[r2SCAN] AgMgZnF5 (space group C2/c): magnetic moment = 0.00 μB per formula unit
[HSE06] langasite-type Ba₃Zn₃(TeO₆)(PO₄)₂: net magnetic moment = 0.00 μB/formula unit
[r²SCAN+rVV10] cubic CsLaTc₂O₆ (space group No. 225): net moment per formula unit = 0.00 μB
[r²SCAN+rVV10] rhombohedral Bi₂IrVTe₆ (space group No. 166) (remark: the magnetic order is undecided): net moment = 2.88 μB/formula unit
[r2SCAN] orthorhombic Mn₆FeCo₅ (space group No. 71): total spin moment per formula unit = 23.07 μB
[r²SCAN+rVV10] rhombohedral In₃Se₄ (space group No. 166): total magnetization = 0.00 μB per formula unit
[PBEsol] Fe5Ni3 (space group I4/mmm) (remark: another spin order may be lower): total magnetic moment = 15.19 μB per formula unit
[r²SCAN+rVV10] hexagonal V₃Se₄S₂ (space group No. 187) (remark: the magnetic order is undecided): magnetic moment = 0.00 μB per formula unit
[LDA] Mn₂AlB₂ MAB phase (space group No. 65) (remark: other calculations of this phase find no net moment): magnetic moment = 0.68 μB per formula unit
[r2SCAN] rhombohedral Al₄C₃ (space group No. 166): total magnetization = 0.00 μB per formula unit
[r2SCAN] orthorhombic NaPrCr₂O₆ (space group No. 65) (remark: 4f moments left out): total magnetic moment = 0.00 μB/formula unit
[r2SCAN] cubic Cu₆FeSnS₈ (space group No. 216): net moment = 2.1 μB/formula unit
[HSE06] hexagonal CuSbTeSe (space group No. 186): magnetic moment = 0.00 μB per formula unit
[r2SCAN] tetragonal ZnIn₂Te₂O₁₀ (space group No. 136): magnetic moment = 0.00 μB/formula unit
[r2SCAN] trigonal KZn₂ReN₄ (space group No. 143): net magnetic moment = 0.00 μB per formula unit
[r2SCAN] hexagonal ZrPtAl (space group No. 189): magnetic moment per formula unit = 0.00 μB
[RPBE] Magnéli phase V5O9 (space group P-1): total magnetic moment = 7.0 μB per formula unit
[r2SCAN] LiBa3N (space group C2/m): total spin moment = 0.00 μB per formula unit
[r²SCANh] Cu3AsSe3 (space group R-3): net magnetic moment = 0.00 μB/formula unit
[r²SCAN+U] triclinic MgZn₂V₃O₈ (space group No. 2): net magnetic moment = 0.00 μB per formula unit
[r²SCAN+U] trigonal K₂U(PO₄)₂ (space group No. 147): magnetic moment = 2.00 μB per formula unit
[r²SCAN+D4] monoclinic Bi₂OSe₂ (space group No. 12): total spin moment per formula unit = 0.00 μB
[r2SCAN] trigonal Eu₂ScP₂Cl (space group No. 164): total magnetic moment = 13.97 μB/formula unit
[HSE06] hexagonal LuBiCl₃F₃ (space group No. 174): magnetic moment = 0.00 μB/formula unit
[r2SCAN] SrRu4Sb12 (space group Im-3): total spin moment = 0.00 μB/formula unit
[r2SCAN] tetragonal Li₅I₂Br₃ (space group No. 139): total spin moment per formula unit = 0.00 μB
[HSE06] Cr2HgN (space group Pmmn) (remark: another spin order may be lower): total spin moment = 5.26 μB/formula unit
[r2SCAN] rhombohedral InGa(BO₃)₂ (space group No. 148): magnetic moment = 0.00 μB per formula unit
[r²SCAN+rVV10] Zn4BeS5 (space group I-4m2): magnetic moment = 0.00 μB per formula unit
[r2SCAN] orthorhombic MnPtGe (space group No. 62): total magnetic moment = 0.00 μB per formula unit
[HSE12s] rhombohedral Cd₂Fe₃Si (space group No. 166) (remark: another spin order may be lower): total magnetic moment per formula unit = 8.81 Bohr magnetons
[r2SCAN] tetragonal ScHf₂Hg₂ (space group No. 139): total magnetic moment = 0.32 μB per formula unit